At the r2SCAN meta-GGA level, monoclinic O<sub>6</sub>Se<sub>2</sub>Si (space group P2<sub>1</sub>/c) (T = 600 K) shows a median free path (heat carriers) of 23 nm, a median speed (heat carriers) of 3.1 km/s and a median lifetime (heat carriers) of 7.1 ps.

According to r2SCAN meta-GGA, tetragonal MgPd<sub>4</sub>Pt<sub>4</sub> (space group I4/mmm) has a reflectance (450 nm) of 65 %, a reflectance (550 nm) of 70 %, a reflectance (633 nm) of 75 % and a reflectance (650 nm) of 76 %.

According to HSE06 + SOC, triclinic BaSiTe<sub>3</sub> (space group P-1) has a undoped Seebeck coefficient (900 K) of 1 μV/K.

According to HSE06 + SOC, electrons in the conduction band of half-Heusler CoSnTa has a highest power factor over relaxation time (300 K) of 12 ×10¹⁰ W/(m K² s), a highest power factor over relaxation time (600 K) of 34 ×10¹⁰ W/(m K² s) and a highest power factor over relaxation time (900 K) of 63 ×10¹⁰ W/(m K² s).

At the r2SCAN+rVV10 level, orthorhombic Ag<sub>5</sub>AsCl<sub>2</sub>Se<sub>4</sub> (space group Amm2) shows an electron mass (along b) of 0.20 m_e, an electron mass (along a) of 0.24 m_e and an electron mass (along c) of 0.33 m_e.

According to r2SCAN+rVV10, monoclinic As<sub>6</sub>Pa<sub>2</sub>Rb<sub>3</sub>U (space group C2/m) has a site moments (Pa) of -0.09 μB and a site moments (U) of 1.57 μB.

According to r2SCAN meta-GGA, rhombohedral CaPt<sub>8</sub>Sc<sub>3</sub> (space group R3m) has a formation energy of -1.00 eV per atom.

According to DFT (PBEsol), cubic Br<sub>3</sub>SbSr<sub>3</sub> (space group Pm-3m) has a hole mass (harmonic mean over directions) of 0.299 m_e, a shear modulus (Hill average) of 17.45 GPa, a Young's modulus (Hill average) of 43.50 GPa, an elastic constant C11 of 71.55 GPa and an elastic constant C12 of 7.13 GPa.